r2SCAN predicts that La₂RhAu (space group R3̄m, rhombohedral) has a mean Bader effective charge QB of La of 1.43 e, a mean Bader effective charge QB of Rh of -1.63 e and a mean Bader effective charge QB of Au of -1.22 e.

r²SCAN+U gives BaNiMo₂O₈ (space group R3̄, rhombohedral) a mean Bader effective charge QB of Ba of 1.68 e, a mean Bader effective charge QB of Ni of 1.43 e, a mean Bader effective charge QB of Mo of 2.72 e and a mean Bader effective charge QB of O of -1.07 e.

r²SCAN+rVV10 predicts that TeSe (space group I4/m, tetragonal) has a mean Bader effective charge QB of Te of 0.36 e and a mean Bader effective charge QB of Se of -0.36 e.

r2SCAN predicts that Au₈GaGe₂ (space group P2/m, monoclinic) has a mean Bader effective charge QB of Au of -0.25 e, a mean Bader effective charge QB of Ga of 0.79 e and a mean Bader effective charge QB of Ge of 0.59 e.

r2SCAN predicts that Hf₃Zr₃NbN₈ (space group R3̄m, rhombohedral) has a mean Bader effective charge QB of Hf of 2.21 e, a mean Bader effective charge QB of Zr of 2.05 e, a mean Bader effective charge QB of Nb of 2.11 e and a mean Bader effective charge QB of N of -1.86 e.

r2SCAN gives Li4Ge (space group P213) a mean Bader effective charge QB of Li of 0.84 e and a mean Bader effective charge QB of Ge of -3.37 e.

r2SCAN predicts that KLi2BO3 (space group Pnma) has a mean Bader effective charge QB of K of 0.85 e, a mean Bader effective charge QB of Li of 0.89 e, a mean Bader effective charge QB of B of 2.38 e and a mean Bader effective charge QB of O of -1.67 e.

r2SCAN gives Pd₆PtAl (space group P4/mmm, tetragonal) a mean Bader effective charge QB of Pd of -0.26 e, a mean Bader effective charge QB of Pt of -0.26 e and a mean Bader effective charge QB of Al of 1.79 e.

r2SCAN gives CsYSiO₄ (space group P2₁/m, monoclinic) a mean Bader effective charge QB of Cs of 0.88 e, a mean Bader effective charge QB of Y of 2.26 e, a mean Bader effective charge QB of Si of 3.28 e and a mean Bader effective charge QB of O of -1.61 e.

r2SCAN gives GdNpPO (space group Pmc2₁, orthorhombic) a mean Bader effective charge QB of Gd of 1.57 e, a mean Bader effective charge QB of Np of 1.59 e, a mean Bader effective charge QB of P of -1.72 e and a mean Bader effective charge QB of O of -1.43 e.

r2SCAN predicts that Mn₄Ga₁₁ (space group P1̄, triclinic) has a mean Bader effective charge QB of Mn of 0.28 e and a mean Bader effective charge QB of Ga of -0.10 e.

r2SCAN predicts that ScMgRh₅P₂ (space group P4/mmm, tetragonal) has a mean Bader effective charge QB of Sc of 1.74 e, a mean Bader effective charge QB of Mg of 1.62 e, a mean Bader effective charge QB of Rh of -0.59 e and a mean Bader effective charge QB of P of -0.21 e.

r2SCAN predicts that MnSbS₂ (space group R3̄m, rhombohedral) has a mean Bader effective charge QB of Mn of 1.33 e, a mean Bader effective charge QB of Sb of 0.47 e and a mean Bader effective charge QB of S of -0.90 e.

r2SCAN predicts that Ra₂CaPoO₆ (space group Fm3̄m, cubic) has a mean Bader effective charge QB of Ra of 1.63 e, a mean Bader effective charge QB of Ca of 1.59 e, a mean Bader effective charge QB of Po of 2.98 e and a mean Bader effective charge QB of O of -1.30 e.

r2SCAN gives Bi₄Mg(P₂O₇)₄ (space group P1, triclinic) a mean Bader effective charge QB of Bi of 2.26 e, a mean Bader effective charge QB of Mg of 1.78 e, a mean Bader effective charge QB of P of 3.88 e and a mean Bader effective charge QB of O of -1.49 e.

r2SCAN gives LiCrHfSe₄ (space group P2/m, monoclinic) a mean Bader effective charge QB of Li of 0.90 e, a mean Bader effective charge QB of Cr of 1.26 e, a mean Bader effective charge QB of Hf of 2.12 e and a mean Bader effective charge QB of Se of -1.07 e.